Computed values

Q: What does a fit to the RPA's screening (on r²SCAN's bands) give for Mg21Ti6O26 (Fm-3m)?
A: The range-separation parameter μ is 1.43 Å⁻¹.

Q: What does r²SCAN+rVV10 give for La6BiSb2As3 (C2/m)?
A: The V_zz at the Bi nucleus is -1.36 ×10²¹ V/m², the (V_xx − V_yy)/V_zz at the Bi site is 0.36, the size of the Bi NMR quadrupolar coupling C_Q is 13.9 MHz, the highest Bi NQR frequency is 2.28 MHz, the V_zz at the Sb nucleus is 0.11 ×10²¹ V/m² and the (V_xx − V_yy)/V_zz at the Sb site is 0.72.

Task: estimate the r²SCAN with HSE06 band edges result for Ge on As's site in Mg3As2 (Ia-3) (site 8a at 0 0 0).
Answer: ZPL (e⁻ capture at q = 0) 1.22 eV, structural relaxation energy after a defect of charge 0 captures an electron 0.34 eV, mean phonon energy ħω for electron capture at q = 0 32 meV, lower-bound Huang-Rhys factor for capture of an electron by the defect with charge 0 10.7, classical electron capture barrier ΔE_b (initial charge 0) 0.56 eV and emission peak energy for radiative electron capture in charge state 0 0.88 eV

Q: What does r²SCAN+rVV10 give for the Ba3Ca3Sb2N2 (11-22) surface (P6_3/mmc)?
A: The γ_surf is 0.84 J/m^2.